Computed values

* Cu3Au4Zn2 (#12): r2SCAN unit cell volume 264.1 Å³, number of formula units Z 2